DFT results

Formula	Space group	Method	Magnetization M [μB/atom]
CaMg4ZnP4 (calcium magnesium zinc phosphide)	No. 156	r²SCAN+rVV10	0.00